Compound & Symmetry & Case & Functional & Result \\
\hline
Ni3SnN & Pm-3m & +3% biaxial strain in the (111) plane, other dimensions held & PBEsol+DMFT & Sommerfeld coefficient 13.365 mJ/(mol K²) \\
Ba2Zn15In2 & R-3m & - & r2SCAN meta-GGA & formation energy relative to the convex hull 116 meV per atom; cohesion energy 1.79 eV/atom; N(E_F) 0.20 per eV per atom; Sommerfeld constant without mass enhancement 8.7 mJ/(mol K²); theoretical density 7.07 g cm⁻³ \\
Co2NiIn3 & I4/mmm & I4/mmm order with 67% unlike pairs & PBEsol+DMFT & Sommerfeld coefficient 24.120 mJ/(mol K²) \\
CoMg3In & P4/mmm & - & PBEsol+DMFT & Sommerfeld coefficient 7.770 mJ/(mol K²) \\
Hf2VS6 & R-3 & at 2 GPa & PBEsol+DMFT & Sommerfeld coefficient 39.897 mJ/(mol K²) \\
Al4VO7 & Cmcm & - & r2SCAN+U & C_v(50 K) 17 J/(mol K); C_v(100 K) 64 J/(mol K); C_v(200 K) 143 J/(mol K); C_v(298 K) 196 J/(mol K); C_v(600 K) 264 J/(mol K); C_v(1000 K) 286 J/(mol K) \\
Mn3AlB4 & Pmmm & - & r2SCAN meta-GGA & formation energy relative to the convex hull 0.0 meV per atom; cohesion energy 5.14 eV/atom; N(E_F) 0.31 per eV per atom; Sommerfeld constant without mass enhancement 5.84 mJ/(mol K²); theoretical density 5.47 g cm⁻³ \\
ZnNiN & P4/mmm & - & PBEsol+DMFT & Sommerfeld coefficient 7.551 mJ/(mol K²) \\
La2CuAu3Ge4 & P-4m2 & - & r2SCAN meta-GGA & formation energy relative to the convex hull 17 meV per atom; cohesion energy 4.37 eV/atom; N(E_F) 0.33 per eV per atom; Sommerfeld constant without mass enhancement 7.8 mJ/(mol K²); theoretical density 9.93 g cm⁻³; formation energy with SOC -0.636 eV/atom \\
Ta2V2CN3 & Pmm2 & - & PBEsol+DMFT & Sommerfeld coefficient 9.792 mJ/(mol K²) \\
TiWMnFe & F-43m & - & r2SCAN meta-GGA & formation energy relative to the convex hull 124 meV per atom; cohesion energy 5.14 eV/atom; N(E_F) 0.59 per eV per atom; Sommerfeld constant without mass enhancement 5.52 mJ/(mol K²); theoretical density 10.82 g cm⁻³; formation energy with SOC 0.000 eV/atom \\
PtGa2 with Al on 2 of 14 Ga sites & - & - & r2SCAN meta-GGA & reaction volume change ΔV/V_0 (elements → compound) -1.22 %; enthalpy of formation from the elements -0.681 eV/atom; signed distance to the convex hull of competing phases (negative if stable) 0.00064 eV/atom \\
SrAgIn4 & Cmcm & - & r2SCAN meta-GGA & formation energy relative to the convex hull 6 meV per atom; cohesion energy 2.73 eV/atom; N(E_F) 0.30 per eV per atom; Sommerfeld constant without mass enhancement 4.26 mJ/(mol K²); theoretical density 7.00 g cm⁻³ \\
ZrIn3 & I4/mmm & - & r2SCAN meta-GGA & formation energy relative to the convex hull 0.0 meV per atom; cohesion energy 3.56 eV/atom; N(E_F) 0.32 per eV per atom; Sommerfeld constant without mass enhancement 3.04 mJ/(mol K²); theoretical density 8.08 g cm⁻³ \\
Ag2Au6Sn & C2/m & - & r2SCAN meta-GGA & formation energy relative to the convex hull 44 meV per atom; cohesion energy 3.32 eV/atom; N(E_F) 0.28 per eV per atom; Sommerfeld constant without mass enhancement 6.03 mJ/(mol K²); theoretical density 15.45 g cm⁻³; formation energy with SOC -0.027 eV/atom \\
IrCuAl2 & Cmme & - & r2SCAN meta-GGA & formation energy relative to the convex hull 0.0 meV per atom; cohesion energy 5.27 eV/atom; N(E_F) 0.08 per eV per atom; Sommerfeld constant without mass enhancement 0.76 mJ/(mol K²); theoretical density 9.68 g cm⁻³; formation energy with SOC -0.708 eV/atom \\